First-principles data

- Ba<sub>4</sub>As<sub>3</sub> (I-43d, No. 220): DFT-PBEsol unit cell volume 950.0 Å³, number of atoms in the cell 28, volume per atom 33.93 Å³
- InGe<sub>14</sub>As (F-43m, No. 216): DFT (r2SCAN) unit cell volume 1526 Å³, number of formula units Z 4, volume per atom 23.84 Å³
- Ir<sub>10</sub>CoNi (I4/mmm, No. 139): DFT-PBEsol unit cell volume (24 atoms) 323.6 Å³, volume per atom 13.48 Å³
- BaSrPd<sub>2</sub>Si<sub>2</sub>Ge<sub>4</sub> (Amm2, No. 38): WC unit cell volume 402.9 Å³, number of formula units Z 2
- Tl<sub>2</sub>CuHgBr<sub>6</sub> (C2/m, No. 12): r2SCAN+rVV10 unit cell volume (Z = 2) 611.0 Å³
- 8H-ZnS: DFT-PBE unit cell volume 323.1 Å³, number of formula units Z 8
- ZrNiSi (Pnma, No. 62): DFT (r2SCAN) unit cell volume 178.2 Å³, number of atoms in the cell 12
- Lu<sub>4</sub>Se<sub>3</sub>S (Pm-3m, No. 221): rev-vdW-DF2 unit cell volume 170.4 Å³, number of formula units Z 1
- ScBiO4 (Cmmm): BLYP unit cell volume (Z = 2) 170.1 Å³, volume per atom 14.17 Å³
- CoPd<sub>2</sub>ZrO<sub>6</sub> (C2/c, No. 15): r2SCAN+U unit cell volume (Z = 8) 918.4 Å³
- Ta<sub>2</sub>TiGeSi<sub>5</sub> (C2, No. 5): DFT-PBEsol unit cell volume 258.9 Å³, number of atoms in the cell 18
- YScNi (Fmmm, No. 69): DFT-PBE unit cell volume 517.0 Å³, number of atoms in the cell 24
- RuCo<sub>2</sub> (P-3m1, No. 164): DFT-PBE unit cell volume 36.14 Å³, number of atoms in the cell 3
- SrCaNI (R-3m, No. 166): DFT-PBEsol unit cell volume (hexagonal axes, Z = 6) 575.3 Å³, volume per atom 23.97 Å³
- La<sub>2</sub>ScAg (P4mm, No. 99): DFT-PBEsol unit cell volume 106.8 Å³, number of atoms in the cell 4
- Zr2ZnAgIn2 (P-6m2): DFT-PBEsol unit cell volume (Z = 1) 116.9 Å³